La2ZnPtO6 (C2/m, No. 12) | r2SCAN + spin-orbit coupling | spin-splitting energy ΔE (VB) 0.00 meV | α (VB spin splitting) 0.00 eV Å | conduction-band spin splitting 0.00 meV | conduction-band spin-splitting coefficient α 0.00 eV Å
BaNiCu2 (R3m) | DFT (r2SCAN) | ΔHf -0.01 eV atom⁻¹
BaMg3In2 (C2/m, No. 12) | DFT (r2SCAN) | g(EF) 0.48 per eV per atom
Al5C3N (0001)/InGaO3 (0001) heterojunction | r2SCAN+rVV10 with HSE06 band edges | valence band step from InGaO3 to Al5C3N 3.91 eV | conduction band step from InGaO3 to Al5C3N 2.92 eV
Ca3Se2Te (P-3m1, No. 164), at a pressure of 1 GPa | DFT (PBEsol) | lowest optical-branch frequency at the BZ center (negative for an imaginary mode) 85.72 cm^-1 | mean phonon thermal conductivity κph at a temperature of 300 K 7.260 W/(m·K) | phonon thermal conductivity perpendicular to the c-axis at 300 K 7.113 W/(m·K) | lattice contribution to the c-axis thermal conductivity at 300 K 7.555 W/(m·K) | direction-averaged lattice contribution to the thermal conductivity at 300 K with every element isotopically pure 7.592 W/(m·K)
beta-LiAl (Fd-3m) | HSE06 + spin-orbit coupling | undoped Seebeck coefficient at 300 K -15 μV/K | undoped Seebeck coefficient at 600 K -19 μV/K | undoped Seebeck coefficient at 900 K -22 μV/K
Li2CdGe (Fm-3m, No. 225), (110) surface, 6.7 Å thick film | PET-MAD-S 1.6 (machine-learned potential) | specific surface energy 0.67 J m⁻²
PdAg6Au5 (Immm, No. 71) | DFT (r2SCAN) | g(EF) 0.22 per eV per atom
Sr2Ti2Sb2OF2 (I4/mmm), neutral Sb vacancy, Sb-rich | DFT (r2SCAN) | formation energy before geometry optimization 2.91 eV | change in net magnetisation 0.1 Bohr magnetons
PtRh2Te6 (P-31m, No. 162) | r2SCAN+rVV10 | computed bandgap energy 0.00 eV
Ba3SrBi2S (Immm, No. 71) | r2SCAN+rVV10 (remark: has imaginary modes; without LO-TO splitting) | ω_max(Γ) 305 cm^-1
zircon-type ZrSiO4, vacancy–phosphorus defect pair (V_Si–P_Si) | hybrid DFT (HSE06) (remark: P_Si–v_Si(+1) can rearrange into a lower defect; the host may rearrange around P_Si–v_Si(+1); P_Si–v_Si can rearrange into a lower defect; another spin is within 0.1 eV) | total magnetization for charge state q = +1 2 Bohr magnetons